Simulation summary

crystal	symmetry	theory	result
TaSnS2Se2	P3m1	PBE+D3(BJ)	unit cell volume 128.9 Å³; number of formula units Z 1
Li2O2	P-6m2, No. 187	HSE06 hybrid DFT	cell volume (Z = 1) 32.80 Å³
SbAs3Se6	P21, No. 4	r2SCAN meta-GGA	cell volume (Z = 2) 595.8 Å³; volume per atom 29.79 Å³
AgIO2F2	Cmcm, No. 63	r2SCAN+rVV10	unit cell volume (Z = 4) 389.3 Å³; volume per atom 16.22 Å³